Simulation summary

La2Ni7 [R-3m] was studied in r2SCAN, where its unit-cell volume (hexagonal axes, Z = 6) equals 791.6 Å³ and its volume per atom equals 14.66 Å³.
Within BEEF-vdW, AlNi₇ [P2/m] is found to have a unit-cell volume (Z = 1) of 90.46 Å³.